AM05 predicts that rhombohedral Mg3Hg4S2Se5 (R3m) has a cell volume V (hexagonal axes, 42 atoms) of 1153 Å³ and a volume per atom of 27.44 Å³.

PET-MAD-S 1.6 (machine-learned potential) predicts that orthorhombic ZrTiGe2 (Amm2) has a volume of the conventional unit cell of 140.2 Å³ and a number of atoms in the cell of 8.

r²SCAN gives orthorhombic CaAgAsO4 (Cmcm) a cell volume of 388.1 Å³ and a number of formula units Z of 4.

r²SCAN gives tetragonal EuCu2Sb2 (P4/nmm) a conventional cell volume (10 atoms) of 218.3 Å³.

rev-vdW-DF2 predicts that zinc-blende BN has a unit-cell volume (8 atoms) of 47.44 Å³.

HISS gives tetragonal Al4P2BiSb (P-4m2) a cell volume V of 198.5 Å³ and a number of atoms in the cell of 8.

PET-OMAD-S (machine-learned potential) predicts that B3N2Sb (I-4m2) has a unit cell volume of 115.0 Å³ and a number of formula units Z of 2.

r²SCAN gives trigonal Ir2Pb3 (P-3m1) a conventional cell volume (5 atoms) of 111.8 Å³.

r²SCAN predicts that trigonal Rb3Lu(PO4)2 (P-3m1) has a volume of the conventional unit cell of 223.0 Å³ and a number of atoms in the cell of 14.

r²SCAN predicts that orthorhombic LaCdScO4 (Pnma) has a cell volume of 372.4 Å³ and a number of atoms in the cell of 28.

MACE-MPA-0 (machine-learned potential) predicts that rhombohedral In5P3As2 (R3m) has a unit cell volume (hexagonal axes, 30 atoms) of 835.2 Å³ and a volume per atom of 27.84 Å³.

mBEEF gives In4AlAs5 (Imm2) a volume of the unit cell of 545.4 Å³, a number of atoms in the cell of 20 and a volume per atom of 27.27 Å³.

GGA-PBE predicts that TlTe (I4/mcm) has a volume of the unit cell of 1094 Å³, a number of formula units Z of 16 and a volume per atom of 34.19 Å³.

PET-OMat-S (machine-learned potential) predicts that tetragonal CuAl8 (I4/mmm) has a unit cell volume (Z = 2) of 284.3 Å³.

SevenNet-0+D3(BJ) (machine-learned potential) gives monoclinic PbLa2ZrO6 (P21/c) a unit cell volume (20 atoms) of 328.2 Å³.

GGA-PBE gives W6PtAl (Pm-3) a volume of the conventional unit cell of 126.6 Å³, a number of formula units Z of 1 and a volume per atom of 15.82 Å³.

r2SCAN+rVV10 gives Cd3(C4O4)2(OH)2 (C2/m) a cell volume V of 1063 Å³ and a number of formula units Z of 4.

r2SCAN+U gives orthorhombic SrV3O7 (Pnma) a volume of the unit cell (Z = 4) of 604.1 Å³ and a volume per atom of 13.73 Å³.

GGA-PBE predicts that monoclinic FeCoGeSi (P21) has a cell volume (8 atoms) of 94.42 Å³.

HSE06+D3(BJ) predicts that trigonal ScAl2B5N8 (P3m1) has a volume of the unit cell (Z = 1) of 165.4 Å³ and a volume per atom of 10.34 Å³.

MACE-MPA-0 (machine-learned potential) gives tetragonal KSrZrNbO6 (P4/nmm) a conventional cell volume (20 atoms) of 282.6 Å³.

r²SCAN predicts that triclinic PdBrCl (P-1) has a unit cell volume (6 atoms) of 163.9 Å³.

PBE+U predicts that NaYV2O6 (Pmn21) has a volume of the unit cell (Z = 2) of 221.4 Å³.

PET-OMAD-S (machine-learned potential) gives hexagonal Ru5Pt3 (P-6m2) a unit-cell volume (8 atoms) of 111.7 Å³.